Computed values

Sr2Al6O11 (space group Pnnm, No. 58) by r2SCAN0, of the electrons alone, at long wavelengths -> Δn 0.008, index of refraction (n) 1.654
Cd3BeTe4 (space group P-43m, No. 215) by HSEsol, of the electrons alone, at long wavelengths -> Δn 0.000, index of refraction (n) 2.685
wurtzite-derived Mg2SbN3 (space group Cmc21) by HSE06, of the electrons alone, at long wavelengths -> Δn 0.084, index of refraction (n) 2.166
LuTiTaO6 (space group P21/c, No. 14) by r2SCANh, of the electrons alone, at long wavelengths -> Δn 0.092, index of refraction (n) 2.146